First-principles data

Cs$_2$F$_5$Fe (P4/mmm) by HSE => volume of the conventional unit cell 180.1 Å³, number of atoms in the cell 8
Br$_3$Li$_2$ (R$\bar{3}$c) by GGA-PBEsol => volume of the conventional unit cell (hexagonal axes, 30 atoms) 674.2 Å³
Co$_2$Pd$_2$RuSi$_5$ (P4mm) by PET-OMat-S (machine-learned potential) => volume of the conventional unit cell (Z = 1) 125.3 Å³
AsBrW (Pm) by rev-vdW-DF2 => volume of the conventional unit cell 253.7 Å³, number of formula units Z 4
Mg5CdTe5Se (P31m) by GGA-PBE => volume of the conventional unit cell 401.3 Å³, number of atoms in the cell 12, volume per atom 33.44 Å³
CuInPtSc (F$\bar{4}$3m) by vdW-DF3-opt1 => volume of the conventional unit cell (16 atoms) 266.8 Å³
SnGe2O6 (C222) by rigid-ion Morse (force field) => volume of the conventional unit cell (Z = 2) 345.7 Å³
As$_4$Li$_3$LuY$_2$ (R$\bar{3}$m) by r²SCAN => volume of the conventional unit cell (hexagonal axes) 597.3 Å³, number of atoms in the cell 30
dilead trioxide (R3c) by r²SCAN => volume of the conventional unit cell (hexagonal axes, 30 atoms) 460.5 Å³
CrNi3S4 (P-43m) by BEEF-vdW => volume of the conventional unit cell (Z = 1) 145.0 Å³
Zr3PtNiAgAl3 (P-62m) by MACE-MPA-0 (machine-learned potential) => volume of the conventional unit cell (18 atoms) 318.8 Å³
IrNi$_3$Zn$_4$ (Pmmm) by r²SCAN => volume of the conventional unit cell (Z = 1) 97.12 Å³, volume per atom 12.14 Å³
O$_6$TeW (P2$_1$/c) by r²SCAN => volume of the conventional unit cell 197.1 Å³, number of atoms in the cell 16, volume per atom 12.32 Å³
orthorhombic platinum monosilicide by PET-OMAD-S (machine-learned potential) => volume of the conventional unit cell 118.9 Å³, number of formula units Z 4, volume per atom 14.87 Å³
AuCa$_2$In$_2$Pd$_3$ (P3m1) by r²SCAN => volume of the conventional unit cell (Z = 1) 167.5 Å³, volume per atom 20.94 Å³
AsPtSc (F$\bar{4}$3m) by sX-LDA => volume of the conventional unit cell 221.0 Å³, number of atoms in the cell 12
ZrGaH3 (Cmcm) by SevenNet-0 (machine-learned potential) => volume of the conventional unit cell (20 atoms) 204.5 Å³
CuP$_2$Sc (P4/nmm) by r²SCAN => volume of the conventional unit cell 120.0 Å³, number of atoms in the cell 8
BaO$_3$P (C2/m) by HSE => volume of the conventional unit cell 272.6 Å³, number of formula units Z 4
S$_3$Ta$_2$ (P6$_3$/mmc) by r²SCAN => volume of the conventional unit cell 183.7 Å³, number of atoms in the cell 10, volume per atom 18.37 Å³
Al$_4$GaN$_5$ (I$\bar{4}$m2) by PET-OMAD-S+D3(BJ) (machine-learned potential) => volume of the conventional unit cell 209.7 Å³, number of formula units Z 2, volume per atom 10.48 Å³
Br$_3$Cl (P$\bar{1}$) by rev-vdW-DF2 => volume of the conventional unit cell (8 atoms) 258.9 Å³, volume per atom 32.36 Å³
Na3AgH4 (Pmn21) by r²SCAN => volume of the conventional unit cell (16 atoms) 238.9 Å³
MoSTe (Imm2) by r²SCAN+rVV10 => volume of the conventional unit cell (24 atoms) 537.1 Å³
Al2AsSb (P-4m2) by r²SCANh => volume of the conventional unit cell 103.5 Å³, number of atoms in the cell 4
C$_2$GaInSc$_4$ (P$\bar{6}$m2) by r²SCAN-L => volume of the conventional unit cell 142.8 Å³, number of formula units Z 1
Heusler TiNi2Ga (Fm-3m) by DFT-LDA => volume of the conventional unit cell (16 atoms) 190.1 Å³, volume per atom 11.88 Å³
BaCaTi2O6 (I-42m) by GGA-PBEsol => volume of the conventional unit cell 237.2 Å³, number of formula units Z 2
CoCu$_{10}$Pt (C2/m) by EAM (force field) => volume of the conventional unit cell 279.3 Å³, number of atoms in the cell 24
Nb$_6$RbS$_8$ (P$\bar{6}$) by r²SCAN => volume of the conventional unit cell 279.1 Å³, number of atoms in the cell 15
AuPd$_2$SbSn (P3m1) by GGA-PBEsol => volume of the conventional unit cell (5 atoms) 96.92 Å³
Fe$_3$Ge$_5$HfMn$_3$Si (P2) by PET-OMat-S (machine-learned potential) => volume of the conventional unit cell 178.6 Å³, number of formula units Z 1, volume per atom 13.74 Å³